{"formula": "zinc-blende BP", "sg": "F-43m", "xc": "HSE06", "cell volume V [Å³]": 92.64, "number of formula units Z": 4, "volume per atom [Å³]": 11.58}
{"formula": "rhombohedral KBiO2", "sg": "R-3m, rhombohedral", "xc": "MACE-MPA-0 (machine-learned potential)", "unit cell volume (hexagonal axes, 12 atoms) [Å³]": 218.6}
{"formula": "tetragonal BaGeAs2", "sg": "I-42d, tetragonal", "xc": "r2SCAN", "unit cell volume (Z = 4) [Å³]": 455.8}
{"formula": "orthorhombic Li3AlSiO5", "sg": "Pna21, orthorhombic", "xc": "r2SCAN", "conventional cell volume [Å³]": 394.8, "number of formula units Z": 4, "volume per atom [Å³]": 9.870}
{"formula": "Cs3AgMg2Br9", "sg": "P-3m1", "xc": "r²SCAN+rVV10", "cell volume V (15 atoms) [Å³]": 465.6}
{"formula": "tetragonal TiCrMn", "sg": "I4mm, tetragonal", "xc": "HSE06", "cell volume V (6 atoms) [Å³]": 73.98}
{"formula": "SnGe9", "sg": "Cm", "xc": "r²SCAN+rVV10", "cell volume (20 atoms) [Å³]": 474.0, "volume per atom [Å³]": 23.70}
{"formula": "Ni5Ru3Si12", "sg": "C222", "xc": "PBEsol", "unit cell volume [Å³]": 521.4, "number of atoms in the cell": 40}
{"formula": "rhombohedral SbAt3", "sg": "R-3, rhombohedral", "xc": "rVV10", "unit-cell volume (hexagonal axes, Z = 6) [Å³]": 1061, "volume per atom [Å³]": 44.20}
{"formula": "tetragonal Li5Al3B2Te10", "sg": "I-4, tetragonal", "xc": "B3LYP", "unit cell volume (Z = 4) [Å³]": 2272, "volume per atom [Å³]": 28.40}
{"formula": "Sb4Se3S3", "sg": "Pmn21", "xc": "SevenNet-0+D3(BJ) (machine-learned potential)", "volume of the unit cell [Å³]": 496.5, "number of atoms in the cell": 20}
{"formula": "monoclinic SnSi3Se8", "sg": "C2, monoclinic", "xc": "PBEsol", "unit cell volume [Å³]": 645.0, "number of formula units Z": 2}